Computed values

- EuSc2Te4 (space group P2/m): r2SCAN+rVV10 Eu 5d electron count per atom (filled states) 1.5, Eu 4f electron count per atom (filled states) 6.9, europium 4f band centre (filled states only, Fermi level at zero) -0.21 eV, Sc 3d electron count per atom (filled states) 1.7, scandium 3d band centre (filled states only, Fermi level at zero) -2.82 eV, Te 5s electron count per atom (filled states) 1.7
- Ag<sub>5</sub>BiF<sub>8</sub> (space group I-4m2), positive charge carriers (holes): r2SCAN + spin-orbit coupling (remark: The holes are so heavy that they may hop rather than move in bands, which the calculation assumes) S (900 K, doping 1e+18 cm⁻³) 841 uV/K, S (900 K, doping 1e+19 cm⁻³) 644 uV/K, S (900 K, doping 1e+20 cm⁻³) 446 uV/K, S (900 K, doping 1e+21 cm⁻³) 245 uV/K
- SrPtIn (space group Pnma), dilute Au solute: DFT (r2SCAN) (remark: it replaces Pt) solution enthalpy at the solid solubility limit 0.00 eV, volume change 4.9 Å³ per solute atom
- Rb2GeS3 (space group C2/m), electrons: r2SCAN + spin-orbit coupling (PF/τ)_max (300 K) 5.0 ×10¹⁰ W/(m K² s), (PF/τ)_max (600 K) 12 ×10¹⁰ W/(m K² s), (PF/τ)_max (900 K) 15 ×10¹⁰ W/(m K² s)